Crystal & Space group & Method & Site-projected moment m(Mn), neglecting 4f moments [μ_B] \\
\hline
tetragonal PmMnOSe$_2$ & P4/nmm & r2SCAN & 3.94 \\